Simulation summary

formula	space group	theory	result
NaLiSiF6	P312	r2SCAN meta-GGA	mean on-site force constant Φii of Na 52 N/m; mean on-site force constant Φii of Li 63 N/m; mean on-site force constant Φii of Si 649 N/m; mean on-site force constant Φii of F 186 N/m
monoclinic O6RuSr2Tm	P2_1/c	r2SCAN meta-GGA	mean on-site force constant Φii of Sr 97 N/m; mean on-site force constant Φii of Tm 277 N/m; mean on-site force constant Φii of Ru 570 N/m; mean on-site force constant Φii of O 180 N/m
cubic AlIrRuTi	F-43m	r2SCAN meta-GGA	mean on-site force constant Φii of Ti 224 N/m; mean on-site force constant Φii of Ru 251 N/m; mean on-site force constant Φii of Ir 260 N/m; mean on-site force constant Φii of Al 167 N/m
SiSe2	P21/c	r2SCAN+rVV10	mean on-site force constant Φii of Si 252 N/m; mean on-site force constant Φii of Se 148 N/m
GePS	Pnna	r2SCAN+rVV10	mean on-site force constant Φii of Ge 236 N/m; mean on-site force constant Φii of P 177 N/m; mean on-site force constant Φii of S 152 N/m
trigonal AgF6Ru	P-31c	r2SCAN meta-GGA	mean on-site force constant Φii of Ag 63 N/m; mean on-site force constant Φii of Ru 812 N/m; mean on-site force constant Φii of F 148 N/m
Na5UO6	C2/m	r2SCAN meta-GGA	mean on-site force constant Φii of Na 61 N/m; mean on-site force constant Φii of U 694 N/m; mean on-site force constant Φii of O 126 N/m
tetragonal BaGe3Rh	I4mm	r2SCAN meta-GGA	mean on-site force constant Φii of Ba 97 N/m; mean on-site force constant Φii of Rh 150 N/m; mean on-site force constant Φii of Ge 90 N/m
tetragonal Ba3In2O5Se	P4/mmm	r2SCAN meta-GGA	mean on-site force constant Φii of Ba 88 N/m; mean on-site force constant Φii of In 285 N/m; mean on-site force constant Φii of O 139 N/m; mean on-site force constant Φii of Se 51 N/m
triclinic Cl3CrRb	P-1	r2SCAN+U+rVV10	mean on-site force constant Φii of Rb 21 N/m; mean on-site force constant Φii of Cr 133 N/m; mean on-site force constant Φii of Cl 66 N/m
cubic Ir7Ta	Fm-3m	r2SCAN meta-GGA	mean on-site force constant Φii of Ta 221 N/m; mean on-site force constant Φii of Ir 238 N/m
cubic cesium hexafluoronickelate(IV)	Fm-3m	r2SCAN+U	mean on-site force constant Φii of Cs 34 N/m; mean on-site force constant Φii of Ni 765 N/m; mean on-site force constant Φii of F 143 N/m